r2SCAN+rVV10 run on CuMg2InSe4 in Cm finished: heat capacity Cv at 50 K = 69.6 J/(mol K), heat capacity Cv at 100 K = 128.0 J/(mol K), heat capacity Cv at 200 K = 173.6 J/(mol K), heat capacity Cv at 298 K = 187.2 J/(mol K), heat capacity Cv at 600 K = 196.0 J/(mol K), heat capacity Cv at 1000 K = 198.4 J/(mol K)
r²SCAN run on Mn4PuS8 in R-3m finished: energy above the hull (EAH) = 53 meV per atom, E_coh = 4.14 eV per atom, electronic density of states at the Fermi level N(EF) = 0.46 per eV per atom, unrenormalised electronic heat capacity coefficient = 14.0 mJ/(mol K²), ρ = 4.27 g/cm³, formation energy with SOC = -1.072 eV per atom
PBEsol+DMFT run on Ru2Co (0001) in P-3m1, d_slab = 18.9 Å finished: Sommerfeld constant = 17.868 mJ/(mol K²)
r²SCAN run on sillimanite (Al2SiO5) in Pnma finished: heat capacity Cv at 50 K = 7.2 J/(mol K), heat capacity Cv at 100 K = 32.0 J/(mol K), heat capacity Cv at 200 K = 85.6 J/(mol K), heat capacity Cv at 298 K = 122.4 J/(mol K), heat capacity Cv at 600 K = 171.2 J/(mol K), heat capacity Cv at 1000 K = 188.0 J/(mol K) [expt.: heat capacity 122.6 J/(mol K) (sillimanite, single crystal, 298 K)]
r²SCAN run on LaNiPt3B in P6/mmm finished: energy above the hull (EAH) = 65 meV per atom, E_coh = 6.07 eV per atom, electronic density of states at the Fermi level N(EF) = 0.37 per eV per atom, unrenormalised electronic heat capacity coefficient = 5.22 mJ/(mol K²), ρ = 13.87 g/cm³, formation energy with SOC = -0.746 eV per atom
r²SCAN run on Mg2CdO3 in Cc finished: heat capacity Cv at 50 K = 18.0 J/(mol K), heat capacity Cv at 100 K = 43.2 J/(mol K), heat capacity Cv at 200 K = 88.8 J/(mol K), heat capacity Cv at 298 K = 114.6 J/(mol K), heat capacity Cv at 600 K = 139.2 J/(mol K), heat capacity Cv at 1000 K = 145.8 J/(mol K)
r²SCAN run on ScNbCu in P4/nmm finished: energy above the hull (EAH) = 118 meV per atom, E_coh = 4.85 eV per atom, electronic density of states at the Fermi level N(EF) = 0.71 per eV per atom, unrenormalised electronic heat capacity coefficient = 5.04 mJ/(mol K²), ρ = 6.39 g/cm³
r²SCAN run on Sc2Au2Zn15 in R-3m finished: energy above the hull (EAH) = 11 meV per atom, E_coh = 2.20 eV per atom, electronic density of states at the Fermi level N(EF) = 0.34 per eV per atom, unrenormalised electronic heat capacity coefficient = 15.2 mJ/(mol K²), ρ = 8.38 g/cm³, formation energy with SOC = -0.257 eV per atom
r²SCAN run on Sr7Hf(BO3)6 in R-3 finished: heat capacity Cv at 50 K = 122 J/(mol K), heat capacity Cv at 100 K = 285 J/(mol K), heat capacity Cv at 200 K = 454 J/(mol K), heat capacity Cv at 298 K = 547 J/(mol K), heat capacity Cv at 600 K = 691 J/(mol K), heat capacity Cv at 1000 K = 752 J/(mol K)
r²SCAN run on MgCu4Au in F-43m finished: energy above the hull (EAH) = 65 meV per atom, E_coh = 3.59 eV per atom, electronic density of states at the Fermi level N(EF) = 0.32 per eV per atom, unrenormalised electronic heat capacity coefficient = 4.56 mJ/(mol K²), ρ = 9.70 g/cm³, formation energy with SOC = -0.142 eV per atom
PBEsol+DMFT run on Y3Co7Ni2 in R-3m finished: Sommerfeld constant = 89.23 mJ/(mol K²)
r²SCAN run on ZrTa4Nb5 in P4/mmm finished: energy above the hull (EAH) = 40 meV per atom, E_coh = 6.93 eV per atom, electronic density of states at the Fermi level N(EF) = 1.39 per eV per atom, unrenormalised electronic heat capacity coefficient = 32.8 mJ/(mol K²), ρ = 11.49 g/cm³, formation energy with SOC = 0.034 eV per atom
PET-OMAD-S (machine-learned potential) run on VPd2Ag in P4/mmm finished: lowest ω_opt(Γ) (< 0 if imaginary) = 96.56 cm^-1, direction-averaged CLTE at 300 K = 11.73 ppm/°C, Grüneisen constant γ at 300 K = 2.207, Cp(300 K) = 96.92 J/(mol K), third-law entropy at 298.15 K = 136.24 J/(mol K)
r²SCAN run on Ni3Pt3Ga2 in Pmmm finished: energy above the hull (EAH) = 14 meV per atom, E_coh = 5.00 eV per atom, electronic density of states at the Fermi level N(EF) = 0.45 per eV per atom, unrenormalised electronic heat capacity coefficient = 8.48 mJ/(mol K²), ρ = 14.2 g/cm³, formation energy with SOC = -0.401 eV per atom
PBEsol+DMFT run on IrNi2Cu in P4/mmm finished: Sommerfeld constant = 14.860 mJ/(mol K²)
PBEsol+DMFT run on NiCu2Sn in Amm2 finished: Sommerfeld constant = 4.676 mJ/(mol K²)
PBEsol+DMFT run on CoNi2Cu in R-3m finished: Sommerfeld constant = 49.52 mJ/(mol K²)
r²SCAN run on nickel-zirconium-silicon glass (58 at.% Ni, 35 at.% Zr and 7 at.% Si) (remark: a learned potential made the glass) finished: density of states N(EF) = 0.71 per eV per atom, bare linear-in-T coefficient of the electronic specific heat = 2.0 ×10⁻⁴ k_B/K per atom
PBEsol+DMFT run on CrRh3 in P6_3/mmc finished: Sommerfeld constant = 19.112 mJ/(mol K²)
r²SCAN run on YCu4Si3 in P4/mmm finished: energy above the hull (EAH) = 38 meV per atom, E_coh = 4.59 eV per atom, electronic density of states at the Fermi level N(EF) = 0.29 per eV per atom, unrenormalised electronic heat capacity coefficient = 5.52 mJ/(mol K²), ρ = 5.96 g/cm³
r²SCAN run on Ni2Cu in I4/mmm finished: energy above the hull (EAH) = 43 meV per atom, E_coh = 4.36 eV per atom, electronic density of states at the Fermi level N(EF) = 0.68 per eV per atom, unrenormalised electronic heat capacity coefficient = 4.77 mJ/(mol K²), ρ = 9.26 g/cm³
r²SCAN run on Ti2Se3 in R-3c finished: energy above the hull (EAH) = 51 meV per atom, E_coh = 4.70 eV per atom, electronic density of states at the Fermi level N(EF) = 0.21 per eV per atom, unrenormalised electronic heat capacity coefficient = 2.45 mJ/(mol K²), ρ = 5.27 g/cm³
r²SCAN run on Au3SiBi in Imma finished: energy above the hull (EAH) = 43 meV per atom, E_coh = 3.41 eV per atom, electronic density of states at the Fermi level N(EF) = 0.27 per eV per atom, unrenormalised electronic heat capacity coefficient = 3.25 mJ/(mol K²), ρ = 13.08 g/cm³, formation energy with SOC = 0.035 eV per atom
PBEsol+DMFT run on TiSi in Cmmm finished: Sommerfeld constant = 2.938 mJ/(mol K²)